Simulation summary

| Compound | Space group | Method | Result |
|---|---|---|---|
| trigonal sodium lithium silver fluoride NaLiAgF6 | P-31c | r2SCAN | cell volume 226.1 Å³; number of formula units Z 2 |
| IrCoGeSi | P21 | PBE | cell volume 104.5 Å³; number of formula units Z 2; volume per atom 13.06 Å³ |
| orthorhombic indium gallium arsenide InGaAs2 | Cmmm | r2SCAN+D4 | cell volume 1274 Å³; number of formula units Z 12 |
| rhombohedral francium potassium chloride FrKCl2 | R-3m | PET-MAD-S 1.6 (machine-learned potential) | cell volume (hexagonal axes) 459.6 Å³; number of atoms in the cell 12; volume per atom 38.30 Å³ |
| orthorhombic KTlInTaSe4 | I222 | N12 | cell volume (16 atoms) 496.9 Å³; volume per atom 31.05 Å³ |
| chalcopyrite zinc germanium phosphide | - | vdW-DF2 | cell volume 354.0 Å³; number of atoms in the cell 16 |
| orthorhombic intermetallic Pt2Ag2MgPb | Imm2 | MACE-MPA-0 (machine-learned potential) | cell volume 234.9 Å³; number of formula units Z 2 |
| monoclinic cesium barium indium telluride CsBaInTe3 | C2/m | r2SCAN+rVV10 | cell volume (24 atoms) 1056 Å³ |
| trigonal sodium platinum carbide Na2PtC2 | P-3m1 | PBE | cell volume (Z = 1) 93.36 Å³ |
| Bi2Nb3S6 | P63/mcm | r2SCAN | cell volume (22 atoms) 502.9 Å³ |
| tetragonal intermetallic Pd3Hg | I4/mmm | PET-OMat-S (machine-learned potential) | cell volume (8 atoms) 132.9 Å³ |
| Li2AgF6 | P42/mnm | r2SCAN | cell volume 201.8 Å³; number of atoms in the cell 18 |